DFT results

LiIrBi2O6 (space group R3)
functional: r2SCAN+rVV10
cell volume (hexagonal axes, 30 atoms): 369.8 Å³

CdZnSSe (space group R3m)
functional: r2SCAN+D4
cell volume (hexagonal axes): 285.3 Å³
number of formula units Z: 3

NiRuGa2 (space group P4/mmm)
functional: r2SCAN meta-GGA
cell volume: 51.08 Å³
number of formula units Z: 1

Cs3Bi7Se12 (space group Cm)
functional: r2SCAN+rVV10
cell volume: 1451 Å³
number of atoms in the cell: 44